A (105)-oriented surface of YRhGe2 (Immm) was studied in r²SCAN, where its surface energy equals 1.19 J/m2.
Within HSE06 with r2SCAN's spin-orbit shift, CdCl2/Bi2Se3 bilayer is found to have a computed lower sheet's gap of 0.915 eV and a computed upper sheet's gap of 5.39 eV.
CaPdH6 (R-3m) was studied in DD-r2SCANH, where its computed band gap equals 2.74 eV.
Within MACE-MPA-0 (machine-learned potential), Y3Pt2AgIn3 (P-62m) is found to have an elastic constant C44 of 54.43 GPa, a Poisson's ratio (Hill average) of 0.313, a longitudinal speed of sound in a polycrystal of 3.901 km/s, a transverse speed of sound in a polycrystal of 2.036 km/s and an elastic Debye temperature of 239.9 K.
CsEuZnO3 (Cmcm) was studied in r²SCAN, where its energy above hull equals 17 meV/atom, its cohesive energy equals 4.31 eV/atom and its density equals 5.87 g/cm³.
Fe2V2O7 (Fdd2) was studied in r2SCAN+U, where its volume equals 13.1 Å³/atom.
Within r2SCAN with HSE06 band edges, the point defect N_O in scheelite-type BaWO4 (optimal growth conditions for forming the defect) is found to have a formation energy with Fermi level at valence band top (charge +3) of -2.01 eV, a formation energy with Fermi level at valence band top (charge +2) of -1.15 eV, a formation energy with Fermi level at valence band top (charge 0) of 2.60 eV and a formation energy with Fermi level at valence band top (charge -1) of 5.30 eV.
Within r²SCAN, Rb2O2 (Immm) is found to have a highest phonon frequency of 828 cm-1, a mean phonon frequency of 203 cm-1, a Debye temperature of the mean phonon frequency of 389 K, a widest phonon gap of 524 cm-1, a zero point energy of 37.7 meV/atom and an isochoric specific heat at 298 K of 0.441 J/(g K).
Within GFN1-xTB (tight binding), Al4GaP5 (I-4) (remark: without LO-TO splitting) is found to have a highest zone-center phonon of 386 cm-1.
Within r2SCAN+U, AcNpTiO6 (P312) is found to have an other spins edge below the valence band top of 1.31 eV and an other spins edge above the conduction band bottom of 0.66 eV.
A (10-17)-oriented surface of ScIn(BO3)2 (R-3) (a half layer of InO2 termination above BO) was studied in r²SCAN, where its filled surface states above valence top equals 0.72 eV, its empty surface states below conduction bottom equals 1.25 eV and its tensile surface stress averaged over directions equals -0.7 N/m.
Mn7Al2 (P-3m1) was studied in HSE, where its magnetic moment equals 3.22 μB/atom.
CaMg2Cu9 (P63/mmc) was studied in r²SCAN, where its field gradient Vzz (Ca) equals 1.69 ×10²¹ V/m², its field gradient's asymmetry (Ca) equals 0.00, its quadrupole coupling size (Ca) equals 1.67 MHz, its highest NQR line (Ca) equals 0.357 MHz, its field gradient Vzz (Mg) equals 0.12 ×10²¹ V/m² and its field gradient's asymmetry (Mg) equals 0.00.
RbRa2Ni2F9 (R3m) was studied in r2SCAN+U, where its energy above hull equals 0.0 meV/atom, its density equals 6.47 g/cm³ and its formation energy with spin-orbit coupling equals -3.209 eV/atom.
Within r2SCAN+rVV10, PdC4N2H6Br2 (P21/c) is found to have an elastic constant (C46) of -0.6 GPa.
Within AM05, HfCd (P4/nmm) (remark: doubtful) is found to have a mean Fermi velocity of 4.623 10⁵ m/s.